tetragonal ZnNb in P4/mmm / PET-MAD-S 1.6 (machine-learned potential) / cell volume 31.69 Å³ / number of atoms in the cell 2
LiLuPdGe in F-43m / DFT (r2SCAN) / unit cell volume (Z = 4) 262.8 Å³
Mg2Zr5O12 in P-1 / DFT (r2SCAN) / unit-cell volume 444.6 Å³ / number of atoms in the cell 38
orthorhombic GaNb$_{5}$C$_{2}$ in Immm / DFT (r2SCAN) / unit cell volume (Z = 2) 232.2 Å³